r²SCAN+rVV10 predicts that a Cmcm La3TaO7(110)/P-3m1 La2O3(0001) junction has a work of separation of 1.24 J/m², a shortest distance across of 2.24 Å and an interface dipole of -1.20 eV.

In experiments on Mg2TiO4 (Fd-3m), the formation enthalpy is -2165 kJ/mol (298 K). SCAN+rVV10 gives Mg2TiO4 (space group C2/m) (remark: doubtful: it includes the strain energy of another functional's geometry) a formation energy of -3.2 eV/atom.

r²SCAN gives Sc5Pd6Zn (space group Immm, No. 71) a volume of 17 Å³/atom.

WC predicts that LiNaTa2O6 (space group Amm2) (remark: doubtful: it includes the strain energy of another functional's geometry) has a formation energy of -2.7 eV/atom.

r²SCAN+rVV10 gives NiIn2Se4 (space group P1, No. 1) a field gradient Vzz (Ni) of 5.82 ×10²¹ V/m², a field gradient's asymmetry (Ni) of 0.57, a quadrupole coupling size (Ni) of 22.8 MHz and a highest NQR line (Ni) of 12.0 MHz.

r²SCAN predicts that ZnCrO2 (space group Cmmm, No. 65) has a magnetic moment of 0.0 μB/atom.

r²SCAN predicts that the (10-14) surface of AgRuF6 (space group R-3) (ending in F over F, from the bulk band edges) has a surface electron affinity of 6.8 eV.

r²SCAN predicts that BaAgZnF7 (space group P2_1/c, No. 14) has an elastic constant (C44) of 25.5 GPa, an elastic constant (C55) of 25.4 GPa, an elastic constant (C66) of 29.6 GPa, an elastic constant (C15) of 2.9 GPa, an elastic constant (C25) of -5.6 GPa and an elastic constant (C35) of 5.5 GPa.

r²SCAN predicts that Y2FeIr3 (space group R-3m, No. 166) has an elastic constant (C11) of 301 GPa, an elastic constant (C12) of 110 GPa, an elastic constant (C13) of 119 GPa, an elastic constant (C33) of 306 GPa, an elastic constant (C44) of 51.9 GPa and an elastic constant (C14) of 8.5 GPa.

r²SCAN gives interstitial F in amorphous Ga2O3 (mean over sites, Fermi level at the valence band's top, against F2 molecules) (remark: the same calculation in HSE06 failed its lab check; a learned potential made the glass) a formation energy (charge 0) of -0.98 eV and a formation energy (charge -1) of -0.68 eV.

r²SCAN gives Ti3Ru3IrPt2Sn3 (space group Imm2, No. 44) (+1.5% uniaxial strain along [100]) a lattice constant a of 4.216 Å, a lattice constant b of 12.35 Å, a lattice constant c of 7.308 Å, a density of 12.09 g/cm³, a mean distance to the nearest neighbour of 2.732 Å and a shortest distance from Ti to its first shell of neighbours of 2.712 Å.

r²SCAN+SOC gives ordered Ba0.5Sr0.5As3 (space group Cm, No. 8) (remark: The undoped crystal's own electrons and holes change the coefficient by 10 μV/K or more up to 10²⁰ per cm³ at 300 K, up to 10²⁰ at 600 K and up to 10²⁰ at 900 K, and the second set's often at heavier doping and lower temperature too. Those values, of which some even have their sign reversed, hang on the overlap, and on giving electrons and holes the same relaxation time. r2SCAN can close a real gap. HSE06 gives these bands a gap of 0.03 eV) a undoped conductivity over relaxation time (third, 300 K) of 4.9 ×10¹⁸ per Ω m s, a undoped conductivity over relaxation time (third, 600 K) of 6.4 ×10¹⁸ per Ω m s and a undoped conductivity over relaxation time (third, 900 K) of 8.4 ×10¹⁸ per Ω m s.